First-principles data

formula, symmetry, theory, volume of the conventional unit cell [Å³], number of atoms in the cell, volume per atom [Å³]
gamma-TeO2, P212121, PET-MAD-S 1.6 (machine-learned potential), 188.3, 12, 15.69